DFT results

crystal & space group & method & magnetic polarization J (spin only) [T] \\
\hline
Ni2PtCu5 & I4/mmm & r²SCAN with spin–orbit coupling & 0.05 \\
Ni$_6$IrZn & #123 & r²SCAN with spin–orbit coupling & 0.61 \\
Ni$_{15}$PtGe$_4$ & #123 & r²SCAN with spin–orbit coupling & 0.22 \\
Ti$_4$CoNi$_3$ & #51 & r²SCAN with spin–orbit coupling & 0.14 \\
YCoRh$_2$B & #123 & r²SCAN with spin–orbit coupling & 0.17 \\
Ag3Bi3MnSe8 & R-3m & r²SCAN with spin–orbit coupling & 0.10 \\
MnNi$_5$ & #189 & r²SCAN with spin–orbit coupling & 1.22 \\
Cu$_3$CrS$_4$ & #121 & r²SCAN with spin–orbit coupling & 0.08 \\
Co$_2$Rh$_9$Zn & #123 & r²SCAN with spin–orbit coupling & 0.58 \\
FeTi$_4$S$_8$ & #12 & r²SCAN with spin–orbit coupling & 0.12 \\
ScCo$_8$ & #139 & r²SCAN with spin–orbit coupling & 1.46 \\
eta-phase Ti$_4$Fe$_2$O & - & r²SCAN with spin–orbit coupling & 0.19 \\
Sc$_2$CoPtC & #123 & r²SCAN with spin–orbit coupling & 0.19 \\
TiMnSb & #62 & r²SCAN with spin–orbit coupling & 0.43 \\
Sr$_2$MnNi$_3$As$_4$ & #115 & r²SCAN with spin–orbit coupling & 0.25 \\
Fe$_2$Co$_5$ & #12 & r²SCAN with spin–orbit coupling & 2.25 \\